Al5N3As2 in R3m; r2SCAN; density of states within about 0.2 eV of the Fermi level 0.151 states/eV per atom
Pd3Sb4 in C2/m, #12, under 7.5 GPa; optB88-vdW; density of states within about 0.2 eV of the Fermi level 0.414 states/eV per atom
CaPtPdGe2 in I-4m2, #119; LDA; density of states within about 0.2 eV of the Fermi level 0.519 states/eV per atom
TaNbAsP in Pmm2; WC; density of states within about 0.2 eV of the Fermi level 0.095 states/eV per atom
Y4Al5Zn in Amm2, #38, ε_[100] = +0.5%, uniaxial; OFR2; density of states within about 0.2 eV of the Fermi level 0.774 states/eV per atom
HfTi3CrC5 in R3m, #160, -0.75% isotropic strain within the (0001) plane; LDA; density of states within about 0.2 eV of the Fermi level 0.303 states/eV per atom
MnFe2CoNi in Fmm2, #42, ε_[010] = +1%, uniaxial; HSE06; density of states within about 0.2 eV of the Fermi level 0.361 states/eV per atom; spin polarisation near the Fermi level -42.98 %; largest spin moment on one atom 3.541 μB
ScAg5As in P4/mmm, #123, in the ScPd5As lattice; r2SCAN+rVV10; density of states within about 0.2 eV of the Fermi level 0.476 states/eV per atom